First-principles data

We ran r2SCAN+rVV10 with HSE06 band edges on Cmcm Gd3NbO7(010) on Pca21 ZrO2(100) (remark: 4f levels left out) and found that its valence band discontinuity ΔEv (positive if higher in Gd3NbO7) is 1.86 eV and its conduction band discontinuity ΔEc (positive if higher in Gd3NbO7) is 0.62 eV.
We ran r2SCAN+rVV10 with HSE06 band edges on CaF2(110) grown on AlN(11-20) and found that its valence band discontinuity ΔEv (positive if higher in CaF2) is -4.18 eV and its conduction band discontinuity ΔEc (positive if higher in CaF2) is -0.33 eV.
When Zn3P2(100) grown on Si(110), fit 3 is calculated with r2SCAN+rVV10 with HSE06 band edges, the valence band discontinuity ΔEv (positive if higher in Zn3P2) is 0.00927 eV and the conduction band discontinuity ΔEc (positive if higher in Zn3P2) is 0.0649 eV.
We ran r2SCAN+rVV10 with HSE06 band edges on F-43m GaSb(110) on P42/nmc HfO2(100) and found that its valence band discontinuity ΔEv (positive if higher in GaSb) is 3.99 eV and its conduction band discontinuity ΔEc (positive if higher in GaSb) is -1.70 eV.
When NaF(100) grown on AlO2H(100), fit 2 is calculated with r2SCAN+rVV10 with HSE06 band edges, the valence band discontinuity ΔEv (positive if higher in NaF) is -1.40 eV and the conduction band discontinuity ΔEc (positive if higher in NaF) is -0.411 eV.
We ran r2SCAN+rVV10 with HSE06 band edges on RbGeI3(110) grown on orthorhombic SrZrO3(001) and found that its valence band discontinuity ΔEv (positive if higher in RbGeI3) is 4.05 eV and its conduction band discontinuity ΔEc (positive if higher in RbGeI3) is -0.892 eV.
When ZnGeN2(010) grown on AlN(11-20) is calculated with r2SCAN+rVV10 with HSE06 band edges, the valence band discontinuity ΔEv (positive if higher in ZnGeN2) is 0.796 eV and the conduction band discontinuity ΔEc (positive if higher in ZnGeN2) is -1.58 eV.
When GdScO3(100) grown on YScO3(001), fit 4 is calculated with r2SCAN+rVV10 with HSE06 band edges (remark: 4f levels left out), the valence band discontinuity ΔEv (positive if higher in GdScO3) is -0.468 eV and the conduction band discontinuity ΔEc (positive if higher in GdScO3) is -0.489 eV.
We ran r2SCAN+rVV10 with HSE06 band edges on MgCN2(01-12) grown on CaMoO4(001), fit 2 and found that its valence band discontinuity ΔEv (positive if higher in MgCN2) is 2.36 eV and its conduction band discontinuity ΔEc (positive if higher in MgCN2) is 2.57 eV.
When Fm-3m KBr(110) on F-43m ThNiSn(110), fit 2 is calculated with r2SCAN+rVV10 with HSE06 band edges, the valence band discontinuity ΔEv (positive if higher in KBr) is -4.22 eV and the conduction band discontinuity ΔEc (positive if higher in KBr) is 1.06 eV.
When F-43m CdS(100) on F-43m InAs(100), fit 4 is calculated with HSE06, the valence band discontinuity ΔEv (positive if higher in CdS) is -1.05 eV.
We ran r2SCAN+rVV10 with HSE06 band edges on RbAu(110) grown on InP(110) and found that its valence band discontinuity ΔEv (positive if higher in RbAu) is 0.676 eV and its conduction band discontinuity ΔEc (positive if higher in RbAu) is -0.526 eV.
When ZnO(11-20) grown on BiGaO3(001) is calculated with r2SCAN+rVV10 with HSE06 band edges, the valence band discontinuity ΔEv (positive if higher in ZnO) is -0.404 eV and the conduction band discontinuity ΔEc (positive if higher in ZnO) is -0.823 eV.
When Lu2O3(100) grown on SrO(100) is calculated with r2SCAN+rVV10 with HSE06 band edges, the valence band discontinuity ΔEv (positive if higher in Lu2O3) is -0.99 eV and the conduction band discontinuity ΔEc (positive if higher in Lu2O3) is -0.05 eV.
We ran r2SCAN+rVV10 with HSE06 band edges on P-43m Cu3TaS4(110) on Ia-3 Dy2O3(110) (remark: 4f levels left out) and found that its valence band discontinuity ΔEv (positive if higher in Cu3TaS4) is 1.84 eV and its conduction band discontinuity ΔEc (positive if higher in Cu3TaS4) is -0.808 eV.
When SiSe2(110) grown on Cu2CdSnS4(001) is calculated with r2SCAN+rVV10 with HSE06 band edges, the valence band discontinuity ΔEv (positive if higher in SiSe2) is -1.38 eV and the conduction band discontinuity ΔEc (positive if higher in SiSe2) is 0.20 eV.
When P4/nmm ThOTe(001) on Fd-3m Si(100) is calculated with r2SCAN+rVV10 with HSE06 band edges, the valence band discontinuity ΔEv (positive if higher in ThOTe) is -0.421 eV and the conduction band discontinuity ΔEc (positive if higher in ThOTe) is -0.995 eV.
We ran r2SCAN+rVV10 on I-42d MgGeAs2(110) on Fd-3m Ge(110) (remark: not checked against measurements) and found that its valence band discontinuity ΔEv (positive if higher in MgGeAs2) is -0.86 eV and its conduction band discontinuity ΔEc (positive if higher in MgGeAs2) is -0.01 eV.
When SrF2(111) grown on CaZn2As2(0001) is calculated with r2SCAN+rVV10 with HSE06 band edges, the valence band discontinuity ΔEv (positive if higher in SrF2) is -6.30 eV and the conduction band discontinuity ΔEc (positive if higher in SrF2) is 1.56 eV.
We ran r2SCAN+rVV10 with HSE06 band edges on R-3m AgInO2(01-12) on P63/mmc ScAl3C3(10-14) and found that its valence band discontinuity ΔEv (positive if higher in AgInO2) is -1.41 eV and its conduction band discontinuity ΔEc (positive if higher in AgInO2) is -0.52 eV.
We ran r2SCAN+rVV10 with HSE06 band edges on cubic CdS(100) grown on Mg2SiO4(101) and found that its valence band discontinuity ΔEv (positive if higher in CdS) is 1.36 eV and its conduction band discontinuity ΔEc (positive if higher in CdS) is -3.31 eV.
When CaI2(0001) grown on Ga2Te5(100) is calculated with r2SCAN+rVV10 with HSE06 band edges, the valence band discontinuity ΔEv (positive if higher in CaI2) is -1.05 eV and the conduction band discontinuity ΔEc (positive if higher in CaI2) is 1.73 eV.
When I-42d ZnSnSb2(110) on P-4m2 InGaSb2(100) [zincblende (110)] is calculated with r2SCAN+rVV10 with dielectric-dependent hybrid r2SCAN band edges (remark: not checked against measurements), the valence band discontinuity ΔEv (positive if higher in ZnSnSb2) is -0.02 eV and the conduction band discontinuity ΔEc (positive if higher in ZnSnSb2) is 0.25 eV.
We ran r2SCAN+rVV10 with HSE06 band edges on SnO2(110) grown on LuVO4(100) and found that its valence band discontinuity ΔEv (positive if higher in SnO2) is 0.311 eV and its conduction band discontinuity ΔEc (positive if higher in SnO2) is -1.26 eV.
We ran r2SCAN+rVV10 with HSE06 band edges on AlN(10-10) grown on LaCuO2(01-12) and found that its valence band discontinuity ΔEv (positive if higher in AlN) is -0.360 eV and its conduction band discontinuity ΔEc (positive if higher in AlN) is 1.47 eV.
We ran r2SCAN+rVV10 with HSE06 band edges on Sr3GeO(100) grown on cubic CdS(110) and found that its valence band discontinuity ΔEv (positive if higher in Sr3GeO) is 1.97 eV and its conduction band discontinuity ΔEc (positive if higher in Sr3GeO) is 0.51 eV.
We ran r2SCAN+rVV10 with HSE06 band edges on SnO(001) grown on BiOF(001) and found that its valence band discontinuity ΔEv (positive if higher in SnO) is 2.83 eV.
We ran r2SCAN+rVV10 with HSE06 band edges on cubic GaN(110) grown on Ag2MoO4(110) and found that its valence band discontinuity ΔEv (positive if higher in GaN) is -0.14 eV and its conduction band discontinuity ΔEc (positive if higher in GaN) is -0.63 eV.
When MgAl2O4(100) grown on t-HfO2(001) is calculated with r2SCAN+rVV10 with HSE06 band edges, the valence band discontinuity ΔEv (positive if higher in MgAl2O4) is -1.01 eV and the conduction band discontinuity ΔEc (positive if higher in MgAl2O4) is -0.04 eV.
When CaTa4O11(10-12) grown on ZnGeN2(100) is calculated with r2SCAN+rVV10 with HSE06 band edges, the valence band discontinuity ΔEv (positive if higher in CaTa4O11) is -1.36 eV and the conduction band discontinuity ΔEc (positive if higher in CaTa4O11) is 0.33 eV.